DFT results

crystal  space group  theory  B0 [GPa]
Ca3N2  R-3c  r²SCAN  77